DFT results

[HSE06] HgSc2O4 (Fd-3m): computed band gap = 2.98 eV
[r²SCAN+rVV10] CsAgCd2Te3 (Ama2): computed band gap = 0.50 eV
[PBE] Cr5Si3B (P63/mcm), no spin: volume = 11.1 Å³ per atom
[rev-vdW-DF2] Si2GeSn (Pmm2), +2.25% biaxial strain in the (001) plane, other dimensions held: lowest optical phonon at the zone centre (negative if imaginary) = 80.09 cm⁻¹
[r²SCAN] Na3AgO (Pm-3m): density = 3.30 g/cm³, cohesive energy = 2.51 eV/atom
[PBE] hexagonal Ge2Sb2Te5 (P-3m1): formation energy = -0.11 eV per atom; vs measured: formation enthalpy = -96.16 kJ/mol, or -0.1107 eV/atom (layered tetradymite-like, 298 K, silver-saturated, extrapolated from 455-505 K, EMF of galvanic cells)
[PET-OMAD-S (machine-learned potential)] α-Sn (Fd-3m), +1% biaxial strain in the (001) plane: energy relative to the unstrained cell = 1.189 meV/atom, mean in-plane stress, positive in tension = 0.545 GPa
[r²SCAN] Li3MnFe4O8 (P-42m): magnetic moment = 0.03 μB per atom